ScInTe2 in R-3m was studied in r2SCAN+rVV10, where its conventional cell volume (hexagonal axes, 12 atoms) equals 361.3 Å³ and its volume per atom equals 30.11 Å³.
Within HSE06, FeNiPd2P2 in P-4m2 is found to have a unit-cell volume of 73.90 Å³ and a number of formula units Z of 1.
Within PET-OMat-S (machine-learned potential), IrNi3Cu3Al in R3m is found to have a unit-cell volume (hexagonal axes, Z = 3) of 288.1 Å³.
Within r²SCAN, LaSnO in P4/nmm is found to have a volume of the conventional unit cell (Z = 2) of 140.7 Å³.
Within PBEsol, Ba2TiRuO6 in Fm-3m is found to have a volume of the conventional unit cell (40 atoms) of 501.5 Å³.
NaLiNi2F7 in C2/m was studied in PBE+U, where its unit-cell volume (44 atoms) equals 541.2 Å³.
Cd2ZnS3 in C2 was studied in PET-OMat-S+D3(BJ) (machine-learned potential), where its volume of the conventional unit cell (24 atoms) equals 554.8 Å³.
HoSb2O4I in P4/mmm was studied in PBEsol, where its cell volume V (8 atoms) equals 134.3 Å³ and its volume per atom equals 16.79 Å³.
Within PBE, K2Be2AsP in P-6m2 is found to have a volume of the unit cell (6 atoms) of 130.2 Å³.
K3B6O10Br in R3m was studied in MS2, where its cell volume V (hexagonal axes, Z = 3) equals 783.6 Å³.
Within HSE06, BaMgO2 in P4/nmm is found to have a volume of the unit cell (Z = 2) of 120.1 Å³ and a volume per atom of 15.01 Å³.
Zr4In2N in I4_1/amd was studied in r²SCAN, where its unit-cell volume equals 547.4 Å³, its number of formula units Z equals 4 and its volume per atom equals 19.55 Å³.